DFT results

cubic perovskite BaRuO3 (Pm-3m); AM05; unit-cell volume: 63.31 Å³; number of atoms in the cell: 5
LaHo₂S₄ (Cmcm); DFT-r2SCAN; unit cell volume (Z = 4): 662.8 Å³
Hf3TiN4 (Cmmm); DFT-PBE; unit cell volume (16 atoms): 178.0 Å³
Y₂Pt₃PdSi₂ (P3m1); DFT-r2SCAN; unit cell volume (Z = 1): 144.8 Å³
Sr₂CuO₂Br₂ (I4/mmm); DFT-HSE06; unit cell volume (Z = 2): 298.8 Å³; volume per atom: 21.34 Å³
Sr₄P₂HBr (R3̄m); DFT-PBEsol; unit cell volume (hexagonal axes): 670.6 Å³; number of atoms in the cell: 24
NiFe (P6̄m2); DFT-PBEsol; unit-cell volume (2 atoms): 21.46 Å³
Sc₅Ga₃N₈ (C222); DFT-HSE06; volume of the unit cell (32 atoms): 342.4 Å³
MnFeGe (Pnma); DFT-PBEsol; volume of the unit cell: 152.0 Å³; number of atoms in the cell: 12
In₅P₄As (Imm2); DFT-PBEsol; unit-cell volume (20 atoms): 518.4 Å³; volume per atom: 25.92 Å³
Sn2Si4GeC (Pm); DFT-PBEsol; unit cell volume: 165.9 Å³; number of atoms in the cell: 8
BaIn₂P₂ (R3̄m); DFT-PBEsol; unit cell volume (hexagonal axes): 408.9 Å³; number of formula units Z: 3
LuSbO4 (P2/c); r2SCAN+rVV10; cell volume (12 atoms): 146.8 Å³; volume per atom: 12.23 Å³
Mg2GeO4 (C2/m); rigid-ion Morse (force field); unit cell volume (Z = 2): 140.9 Å³
Rh₂AgGe (P4/mmm); r2SCAN+rVV10; unit cell volume (Z = 1): 57.72 Å³
ZrGa₃ (I4/mmm); DFT-PBE; cell volume (Z = 2): 142.4 Å³; volume per atom: 17.80 Å³
Ti₃TaC₂As₂ (P3m1); PET-OMat-S (machine-learned potential); cell volume V: 108.9 Å³; number of formula units Z: 1; volume per atom: 13.61 Å³
potassium uranate (K₂UO₄) (I4/mmm); DFT-r2SCAN; cell volume (14 atoms): 248.6 Å³
1T-chromium ditelluride (P3̄m1); optB86b-vdW; unit cell volume (3 atoms): 75.90 Å³
Nb₃C₂ (P4/mbm); DFT-HSE06; cell volume V: 119.1 Å³; number of formula units Z: 2
TaSi₄Ge₅ (I4̄m2); GFN1-xTB (tight binding); cell volume: 454.8 Å³; number of formula units Z: 2
Y12Co5Ga (Immm); DFT-r2SCAN; unit cell volume: 880.6 Å³; number of atoms in the cell: 36
AgCd₅ (P4/mmm); PET-OMAD-S (machine-learned potential); volume of the unit cell (6 atoms): 118.6 Å³; volume per atom: 19.77 Å³
LaPrMgPb (F-43m); DFT-r2SCAN; unit cell volume: 493.1 Å³; number of atoms in the cell: 16
rock-salt vanadium carbide (Fm3̄m); rev-vdW-DF2; volume of the unit cell: 71.20 Å³; number of formula units Z: 4
Hf2Au (I4/mmm); OFR2; volume of the conventional unit cell (Z = 2): 119.3 Å³
antimony pentoxide (Sb₂O₅) (C2/c); DFT-r2SCAN; cell volume: 322.8 Å³; number of atoms in the cell: 28
Y3ScIn4B4N12 (P3m1); PET-MAD-S 1.6 (machine-learned potential); volume of the unit cell (24 atoms): 299.3 Å³
Zn₂Sb₂S₅ (Cmc2₁); r2SCAN+rVV10; unit cell volume (Z = 4): 826.9 Å³
Mn₂Pd₃Ni₃ (P4̄m2); MACE-MPA-0 (machine-learned potential); cell volume: 107.6 Å³; number of formula units Z: 1
TaVCo4 (F-43m); DFT-r2SCAN; cell volume V (24 atoms): 294.5 Å³
ZrCoGe (P4/nmm); vdW-DF2; unit cell volume: 101.5 Å³; number of formula units Z: 2; volume per atom: 16.92 Å³